{"compound": "HfZrSi2O8", "space_group": "#21", "method": "SevenNet-0 (machine-learned potential)", "unit cell volume (24 atoms) [Å³]": 283.0}
{"compound": "BaCa2P2", "space_group": "#164", "method": "r²SCAN", "unit cell volume (Z = 1) [Å³]": 154.6, "volume per atom [Å³]": 30.91}